{"compound": "Pt5LiAg2", "space_group": "Fmmm", "method": "PET-OMat-S (machine-learned potential)", "cell volume [Å³]": 498.1, "number of atoms in the cell": 32, "volume per atom [Å³]": 15.57}
{"compound": "TiTaGaAl", "space_group": "Pmmm", "method": "TPSS", "unit cell volume (4 atoms) [Å³]": 63.45}
{"compound": "Al2Ca3O6", "space_group": "I4/mmm", "method": "vdW-DF2", "conventional cell volume (Z = 2) [Å³]": 268.2}
{"compound": "CdHgS2", "space_group": "C2", "method": "PET-MAD-S 1.6 (machine-learned potential)", "unit cell volume [Å³]": 547.1, "number of atoms in the cell": 24}
{"compound": "Hf3ScC2Te2", "space_group": "P3m1", "method": "DFT-PBEsol", "unit-cell volume [Å³]": 137.3, "number of formula units Z": 1}
{"compound": "LaMoO4", "space_group": "P21/c", "method": "DFT (r2SCAN)", "unit cell volume (Z = 4) [Å³]": 432.5}
{"compound": "ordered HgS0.25Se0.25Te0.5", "space_group": "Pm", "method": "Stillinger-Weber (force field)", "conventional cell volume (8 atoms) [Å³]": 239.4}
{"compound": "ZnNi6Zr2", "space_group": "P-3m1", "method": "DFT (r2SCAN)", "volume of the conventional unit cell [Å³]": 119.2, "number of atoms in the cell": 9}
{"compound": "SnSiGe2", "space_group": "I-42d", "method": "PET-OMAD-S (machine-learned potential)", "unit cell volume (16 atoms) [Å³]": 392.5}
{"compound": "CuNi8Co4", "space_group": "C2/m", "method": "DFT (r2SCAN)", "volume of the conventional unit cell [Å³]": 278.0, "number of atoms in the cell": 26}
{"compound": "rock-salt YN", "method": "DFT (LDA)", "volume of the conventional unit cell [Å³]": 111.3, "number of atoms in the cell": 8}
{"compound": "ordered Ga0.5Al0.5BAs2", "space_group": "Amm2", "method": "SevenNet-l3i5 (machine-learned potential)", "volume of the unit cell [Å³]": 286.5, "number of atoms in the cell": 16}